Ba2NpSbS6 (P4/mmm) by r2SCAN+rVV10 -> average volume per atom 27 Å3/atom
antiperovskite Y3TlC (Pm-3m), (110) surface by r²SCAN -> work function Φ 2.3 eV
Rb2K2AuBr2Cl (P2/m) by HSE -> minimum first-shell coordination distance d_min of K 3.351 Å, first-shell K bond distance (max.) 3.454 Å
GeS (Amm2) by r2SCAN+rVV10 -> spectral reflectance R(λ) at 450 nm 45 %, spectral reflectance R(λ) at 550 nm 42 %, spectral reflectance R(λ) at 633 nm 42 %, spectral reflectance R(λ) at 650 nm 41 %
delafossite LaCuO2 (R-3m), -2.4% isotropic strain within the (0001) plane by PBEsol+U -> lowest zone-center optical phonon frequency (negative if imaginary) 116.9 cm-1
BiNiIn2O6 (R3), at T = 300 K by r2SCAN+U -> median free path ℓ of the phonons that carry heat 71 nm, median vg of heat-carrying phonons 2.7 km s⁻¹, median lifetime of heat-carrying phonons 18 ps
MgCdSnO4 (Imma) by r2SCAN shifted to the HSE06 gap -> refractive index in the long-wavelength limit 1.89, electronic part of the relative permittivity (εel) 3.57, index of refraction at 589 nm 1.94, optical anisotropy Δn in the long-wavelength limit 0.055, Δn(589 nm) 0.060, Vd 22
Sc2Pt9Au (P4/mmm) by r²SCAN -> Sc 3d projected DOS at the Fermi level (states/eV per Sc atom) 0.24, Pt 5d projected DOS at the Fermi level (states/eV per Pt atom) 0.94, Au 5d projected DOS at the Fermi level (states/eV per Au atom) 0.30
SrCoGe2 (R-3m) by r²SCAN -> reflection dip wavelength λ_dip 410 nm, reflectivity at the bottom of the spectral dip 30 %
CsCu3S2 (C2/m), at the lattice parameters of TlCu3S2 by BEEF-vdW -> calculated band gap 0.9 eV
B19 WIr by SCAN -> mean density of states in a window of roughly ±0.2 eV centred on EF 0.572 states/eV per atom, average vF 5.660 10⁵ m/s
KDy(CO3)2 (C2/c) by r²SCAN -> shear modulus 27.7 GPa, Young's modulus E 72.5 GPa, Poisson ratio 0.31, ρ 4.12 g/cm3, inverse volume compressibility 58.6 GPa, universal anisotropy index A^U 4.3
Al0.125Ga0.875P0.6875Sb0.3125/GaAs heterojunction on a (001) GaAs substrate by HSE06 + SOC -> VBO (Al0.125Ga0.875P0.6875Sb0.3125 relative to GaAs) 0.118 eV, calculated Eg(Al0.125Ga0.875P0.6875Sb0.3125) 1.480 eV, calculated Eg(GaAs) 1.304 eV
BiSb3SeTe5 (Cm) by rVV10 -> average volume per atom 34 Å3/atom
LaPdSb3 (Pbcm) by r2SCAN+rVV10 -> bulk resistivity times mean free path along the axis where the product is largest 281 ×10⁻¹⁶ Ω m²
K3Sr(BO3)2 (P-3m1) by r²SCAN -> net magnetic moment μ 0.1 μ_B/atom
CAs2O5 (P1) by r2SCAN+rVV10 -> n(O 2p) per atom summed over filled states 4.7, band center ε_2p − E_VBM of occupied O states -3.70 eV
CoNi3 (Pmm2) by r²SCAN -> n(Co 3d) per atom summed over filled states 7.7, EF-referenced center of mass of the occupied Co 3d partial DOS -3.09 eV, n(Ni 3d) per atom summed over filled states 8.8, EF-referenced center of mass of the occupied Ni 3d partial DOS -2.47 eV
VAu7 (Fm-3m), on the lattice of VRh7 by PET-OMat-S (machine-learned potential) (remark: without LO-TO splitting) -> ω_max(Γ) 275 cm-1
TiTaSn, thin (001)-oriented layer, ≈7-Å-thick layer by GGA-PBEsol -> work function Φ 4.2 eV
Tl2BiU3O12 (R-3m) by HSE -> calculated direct gap Eg^dir 2.01 eV, calculated band gap including spin-orbit coupling 0.74 eV
Sr2Cu2O5 (Pbam) by r²SCAN -> principal EFG component Vzz at the Sr site -2.14 ×10²¹ V/m², Sr quadrupolar asymmetry parameter ηQ 0.99, Sr NQCC (absolute value) 15.8 MHz, maximum strontium nuclear quadrupole resonance (NQR) frequency 2.41 MHz, principal EFG component Vzz at the Cu site -8.95 ×10²¹ V/m², Cu quadrupolar asymmetry parameter ηQ 0.11
AlSb(100) [F-43m] grown on ZnAl2Te4(100) [I-4] by r2SCAN+rVV10 with HSE06 band edges -> VBO (AlSb relative to ZnAl2Te4) 0.475 eV, CBO (AlSb relative to ZnAl2Te4) -0.167 eV
MgTiO2 (C2) by r2SCAN+U -> ρ 4.30 g/cm3, ΔE vs. competing phases 112 meV/atom
La3PtCu2In3 (P-62m) by r²SCAN -> lightness (L*) 79, CIELAB a* -1, color parameter b* -1, chroma C* 1
ScPt2Sn (Pmmn) by r²SCAN -> spectral reflectance R(λ) at 450 nm 45 %, spectral reflectance R(λ) at 550 nm 50 %, spectral reflectance R(λ) at 633 nm 53 %, spectral reflectance R(λ) at 650 nm 54 %
Rb3TlNp2Se6 (C2/m) by r2SCAN+rVV10 -> principal EFG component Vzz at the Tl site 10.8 ×10²¹ V/m², Tl quadrupolar asymmetry parameter ηQ 0.42
Na3Y2TiTe6 (C2/m) by r2SCAN+rVV10 -> band center ε_5p − E_VBM of occupied Te states -2.34 eV
Ni2MnBr6 (C2/m) by HSE -> maximum absolute local magnetic moment on Mn (atomic-sphere integration) 4.54 Bohr magnetons, maximum absolute local magnetic moment on Ni (atomic-sphere integration) 1.64 Bohr magnetons, maximum absolute local magnetic moment on Br (atomic-sphere integration) 0.14 Bohr magnetons
(1 0 1)-oriented Ca2Si2AsP3 surface (C2) by r²SCAN -> surface energy 0.7 J/m2
BaGe2O5 (Cmce) by r²SCAN -> one-dimensional r.m.s. amplitude of vibration of barium atoms at 0 K 0.036 Å, one-dimensional r.m.s. amplitude of vibration of germanium atoms at 0 K 0.034 Å, one-dimensional r.m.s. amplitude of vibration of oxygen atoms at 0 K 0.054 Å
Na2SiO3 (Cmc21) by r²SCAN (remark: signs depend on the cell's orientation) -> electronic contribution to the Pockels coefficient r23 -0.03 pm/V, electronic contribution to the Pockels coefficient r42 -0.03 pm/V, electronic contribution to the Pockels coefficient r51 -0.05 pm/V, electronic contribution to the Pockels coefficient r13 -0.05 pm/V